Calculated properties

Within r2SCAN, Mg14InBi in P-6m2 is found to have a shear modulus of 18 GPa and a Young's modulus of 46.1 GPa. Within r2SCAN, Zr5Si2Te in #140 is found to have a shear modulus of 85.1 GPa, a Young's modulus of 210 GPa, a Poisson ratio of 0.23, a density of 6.62 g/cm³, a hydrostatic bulk modulus of 130 GPa and a universal anisotropy index of 0.07.